Task: estimate the r2SCAN result for rock-salt SrSe (Fm-3m).
Answer: volume of the conventional unit cell (Z = 4) 247.0 Å³ and volume per atom 30.88 Å³

Task: estimate the r2SCAN result for triclinic Ti3VW intermetallic (P-1, #2).
Answer: volume of the conventional unit cell 161.7 Å³ and number of formula units Z 2

Q: What does PBEsol give for Pt2Si (Pnma)?
A: The volume of the conventional unit cell (Z = 4) is 173.6 Å³.

Task: estimate the PBEsol result for rhombohedral Sr3In3SnGe2H3 (R3, #146).
Answer: volume of the conventional unit cell (hexagonal axes, 36 atoms) 790.1 Å³

Task: estimate the PBE result for HfTiTaNbN4 (P2/m).
Answer: volume of the conventional unit cell 86.53 Å³, number of formula units Z 1 and volume per atom 10.82 Å³

Task: estimate the HSE06 result for rhombohedral Ba3SeO6 (R-3, #148).
Answer: volume of the conventional unit cell (hexagonal axes) 470.7 Å³ and number of formula units Z 3

Task: estimate the PET-OMat-S (machine-learned potential) result for monoclinic V2FeNiS2 (vanadium iron nickel sulfide) (Pm, #6).
Answer: volume of the conventional unit cell (Z = 1) 76.56 Å³

Q: What does r2SCAN give for InGaSe2 (C2/c)?
A: The volume of the conventional unit cell (16 atoms) is 435.0 Å³.

Task: estimate the PBEsol result for monoclinic Mg2Zr6Co3Ru5 intermetallic (Pm, #6).
Answer: volume of the conventional unit cell (Z = 1) 253.3 Å³

Task: estimate the r2SCAN+D3(BJ) result for rhombohedral magnesium thioaluminate (R-3m, #166).
Answer: volume of the conventional unit cell (hexagonal axes) 428.1 Å³, number of atoms in the cell 21 and volume per atom 20.38 Å³

Q: What does PBE give for trigonal CdZnTe2 (cadmium zinc telluride) (P3m1, #156)?
A: The volume of the conventional unit cell is 130.3 Å³ and the number of formula units Z is 1.

Q: What does PBEsol give for cubic Hf4O (hafnium oxide) (Pm-3m, #221)?
A: The volume of the conventional unit cell is 88.27 Å³ and the number of atoms in the cell is 5.

Task: estimate the rev-vdW-DF2 result for Hf4CN2 (I-4m2).
Answer: volume of the conventional unit cell 188.5 Å³, number of formula units Z 2 and volume per atom 13.47 Å³

Task: estimate the rev-vdW-DF2 result for Sn2SSe (P21/m).
Answer: volume of the conventional unit cell 208.5 Å³, number of atoms in the cell 8 and volume per atom 26.06 Å³

Task: estimate the rVV10 result for monoclinic C26H16S2 (P21/c, #14).
Answer: volume of the conventional unit cell 887.9 Å³ and number of formula units Z 2

Q: What does PBE give for monoclinic Hf4Ta3NbRe4 intermetallic (P2/m, #10)?
A: The volume of the conventional unit cell is 224.3 Å³, the number of formula units Z is 1 and the volume per atom is 18.69 Å³.

Q: What does rev-vdW-DF2 give for cubic LiPd2Mg intermetallic (Fm-3m, #225)?
A: The volume of the conventional unit cell (16 atoms) is 236.2 Å³ and the volume per atom is 14.76 Å³.

Q: What does PBE give for cubic SbB3N4 (P-43m, #215)?
A: The volume of the conventional unit cell (8 atoms) is 68.33 Å³.

Task: estimate the r2SCAN result for YPt2Al (P63/mmc).
Answer: volume of the conventional unit cell (Z = 2) 149.0 Å³ and volume per atom 18.63 Å³

Task: estimate the PET-OMAD-S (machine-learned potential) result for monoclinic Mg2B (magnesium boride) (C2/m, #12).
Answer: volume of the conventional unit cell (12 atoms) 188.2 Å³

Q: What does r2SCAN+rVV10 give for BiSbPo3 (R3m)?
A: The volume of the conventional unit cell (hexagonal axes, Z = 3) is 536.4 Å³ and the volume per atom is 35.76 Å³.

Task: estimate the r2SCAN result for tetragonal Mg3W2N6 (magnesium tungsten nitride) (I4/mmm, #139).
Answer: volume of the conventional unit cell 264.6 Å³ and number of atoms in the cell 22

Task: estimate the PBEsol result for hexagonal Au3Ge (gold germanide) (P63/mmc, #194).
Answer: volume of the conventional unit cell 138.4 Å³ and number of atoms in the cell 8

Q: What does PBEsol give for Sr2HfAsO6 (P21/c)?
A: The volume of the conventional unit cell is 256.1 Å³, the number of atoms in the cell is 20 and the volume per atom is 12.80 Å³.

Task: estimate the r2SCAN+D3(BJ)-ATM result for tetragonal SrGaAlSe4 (strontium gallium aluminum selenide) (P4/nbm, #125).
Answer: volume of the conventional unit cell 371.9 Å³ and number of formula units Z 2

Task: estimate the r2SCAN result for orthorhombic ordered AlAs0.25Sb0.75 (Amm2, #38).
Answer: volume of the conventional unit cell 444.9 Å³ and number of atoms in the cell 16

Task: estimate the LDA result for orthorhombic BaPt2Cu2Au intermetallic (Cccm, #66).
Answer: volume of the conventional unit cell 428.7 Å³, number of atoms in the cell 24 and volume per atom 17.86 Å³

Q: What does r2SCAN+rVV10 give for rhombohedral PbSeBr6 (R-3, #148)?
A: The volume of the conventional unit cell (hexagonal axes, 24 atoms) is 746.2 Å³.

Q: What does PET-OMat-S (machine-learned potential) give for monoclinic Ca2Au3Ga intermetallic (Cm, #8)?
A: The volume of the conventional unit cell (12 atoms) is 268.8 Å³ and the volume per atom is 22.40 Å³.

Task: estimate the PBEsol result for W4Nb3 (I4/mmm).
Answer: volume of the conventional unit cell 229.0 Å³ and number of formula units Z 2

Q: What does r2SCAN+rVV10 give for C2H10Cl4N2Zn (P212121)?
A: The volume of the conventional unit cell (Z = 4) is 919.6 Å³ and the volume per atom is 12.10 Å³.

Task: estimate the rigid-ion Morse (force field) result for monoclinic SnGeSi2O8 (C2/m, #12).
Answer: volume of the conventional unit cell 226.7 Å³ and number of formula units Z 2